Crystal & Space group & System & Theory & Remark & Result \\
\hline
Dy-Cu-Ga compound DyCu₃Ga₂ & P6/mmm & - & DFT-HSE06 & - & DOS within ~0.2 eV of EF 0.882 states/eV per atom; electron spin polarization in an energy window around EF -62.23 %; max. atomic spin moment ms 4.562 μB \\
low quartz (SiO₂) & - & C–F defect pair (C_O–F_O) & DFT-HSE06 & C_O–F_O(0) has rearranged away from the named sites; the host may rearrange around F_O(0) & association energy for neutral defects (energy cost of separating the pair) 4.58 eV \\